DFT results

beryllium copper lead sulfide BeCu₂PbS₄ (I4̄2m) / r²SCAN / volume of the conventional unit cell 305.5 Å³ / number of atoms in the cell 16 / volume per atom 19.09 Å³
titanium tungsten nitride Ti₃WN₆ (C2/m) / r²SCAN / volume of the conventional unit cell 2208 Å³ / number of atoms in the cell 160
barium calcium tungstate (I4/m) / PBEsol / volume of the conventional unit cell 293.1 Å³ / number of atoms in the cell 20
copper peroxide (Pbca) / r2SCAN+U / volume of the conventional unit cell 117.5 Å³ / number of atoms in the cell 12